compound & space group & method & result \\
\hline
Tl$_{3}$LaY$_{2}$Se$_{6}$ & C2/m & HSE06 hybrid DFT & theoretical minimum direct band gap 2.26 eV; theoretical energy gap including spin-orbit interaction 1.82 eV; theoretical spin-orbit-corrected direct band-gap energy 2.09 eV \\
Li$_{2}$(NH$_{3}$BH$_{3}$)(BH$_{4}$)$_{2}$ & Pnma & HSE06 hybrid DFT & theoretical minimum direct band gap 7.83 eV; theoretical energy gap including spin-orbit interaction 7.83 eV \\